Simulation summary

Compound, Symmetry, Method, Remark, Bulk over shear modulus, Longitudinal sound speed [km/s], Transverse sound speed [km/s], Mean sound speed [km/s], Debye temperature [K], Minimum lattice thermal conductivity [W/(m K)]
Zr3Ir2PdZn2Al, "Amm2, #38", DFT (r2SCAN), "metallic, and in good metals electrons carry most of the heat", 3.51, 4.69, 2.13, 2.40, 277, 0.75
La8Al, "I4/mmm, #139", DFT (r2SCAN), "metallic, and in good metals electrons carry most of the heat", 2.16, 2.69, 1.44, 1.61, 147, 0.29
ScTa3C4, "Cmmm, #65", DFT (r2SCAN), "metallic, and in good metals electrons carry most of the heat", 1.33, 7.12, 4.36, 4.82, 639, 1.7
Ta3Fe, "P4/mmm, #123", DFT (r2SCAN), "metallic, and in good metals electrons carry most of the heat", 2.76, 4.44, 2.19, 2.46, 289, 0.76
YbOsB2, "Pnma, #62", DFT (r2SCAN), "metallic, and in good metals electrons carry most of the heat", 1.52, 5.48, 3.24, 3.59, 467, 1.3
K3Au3Bi2, "R-3m, #166", r2SCAN+rVV10, -, 2.05, 2.27, 1.24, 1.38, 132, 0.27
skutterudite cobalt triarsenide, -, DFT (r2SCAN), -, 1.27, 6.09, 3.77, 4.16, 479, 1.1
YScIr2, "P4/mmm, #123", DFT (r2SCAN), "metallic, and in good metals electrons carry most of the heat", 2.64, 4.47, 2.24, 2.52, 285, 0.72
MgNb3Ir4, "P4/mmm, #123", DFT (r2SCAN), "metallic, and in good metals electrons carry most of the heat", 2.47, 4.87, 2.50, 2.80, 333, 0.88
Mg4Pd7Si6, "Im-3m, #229", DFT (r2SCAN), "metallic, and in good metals electrons carry most of the heat", 1.76, 5.89, 3.35, 3.72, 446, 1.1
UV3O10, "P-1, #2", r2SCAN+U, -, 1.87, 6.03, 3.37, 3.75, 485, 1.3
CH4O2N2, "P212121, #19", r2SCAN+rVV10, -, 2.85, 5.21, 2.55, 2.86, 427, 1.4
Heusler HoPd2Sn, -, DFT (r2SCAN), "metallic, and in good metals electrons carry most of the heat", 4.58, 3.81, 1.57, 1.77, 198, 0.54
Y2Zn16In, R3m, DFT (r2SCAN), "metallic, and in good metals electrons carry most of the heat", 1.50, 4.87, 2.89, 3.20, 379, 0.94
SrMg3Pd2, "P6/mmm, #191", DFT (r2SCAN), -, 2.38, 4.37, 2.27, 2.54, 270, 0.63
SrLa2Au6, "P6/mmm, #191", DFT (r2SCAN), "metallic, and in good metals electrons carry most of the heat", 5.06, 2.87, 1.14, 1.29, 132, 0.34
Cd7ZnTe8, F-43m, r2SCAN+rVV10, -, 3.00, 3.30, 1.59, 1.78, 164, 0.35
Ag2NiVSe4, "P-42m, #111", r2SCAN+rVV10, -, 2.89, 2.85, 1.39, 1.56, 158, 0.36
YSc2GaC, P4/mmm, DFT (r2SCAN), "metallic, and in good metals electrons carry most of the heat", 1.18, 6.86, 4.33, 4.76, 527, 1.2
La4N3S, "R-3m, #166", DFT (r2SCAN), "metallic, and in good metals electrons carry most of the heat", 1.94, 5.44, 3.01, 3.35, 366, 0.86
PbZnBP2O9, "P-1, #2", DFT (r2SCAN), -, 2.15, 4.42, 2.37, 2.65, 343, 0.97
SrPd2AuGe, "P4/nmm, #129", DFT (r2SCAN), "metallic, and in good metals electrons carry most of the heat", 2.32, 4.00, 2.09, 2.34, 255, 0.61
La4RhAg2In, "R-3m, #166", DFT (r2SCAN), "metallic, and in good metals electrons carry most of the heat", 7.85, 3.05, 1.01, 1.15, 114, 0.31
cerium oxychloride, "P4/nmm, #129", r2SCAN+U, -, 2.00, 4.81, 2.63, 2.94, 327, 0.78
La3Au4Zn7, "C2/m, #12", DFT (r2SCAN), "metallic, and in good metals electrons carry most of the heat", 3.17, 3.55, 1.67, 1.88, 206, 0.52
Y6PtSe5, "C2/m, #12", DFT (r2SCAN), "metallic, and in good metals electrons carry most of the heat", 1.49, 4.45, 2.65, 2.93, 301, 0.64
MnV3Se6, "R3, #146", DFT (r2SCAN), "metallic, and in good metals electrons carry most of the heat", 2.01, 4.87, 2.67, 2.97, 324, 0.76
Mg2IrPd, "P4/mmm, #123", DFT (r2SCAN), "metallic, and in good metals electrons carry most of the heat", 2.00, 4.74, 2.60, 2.90, 348, 0.90
Mg3Ni3PdO8, "R-3m, #166", r2SCAN+U, -, 1.67, 7.36, 4.24, 4.71, 653, 1.9
TaSeS, P-3m1, r2SCAN+rVV10, "metallic, and in good metals electrons carry most of the heat", 1.66, 3.39, 1.96, 2.18, 235, 0.54
C13H14Cl2N2Zn, "P21/m, #11", r2SCAN+rVV10, -, 3.72, 3.16, 1.41, 1.59, 217, 0.70
Sr3Cu2O4F2, "I4/mmm, #139", DFT (r2SCAN), -, 2.24, 5.61, 2.97, 3.32, 413, 1.1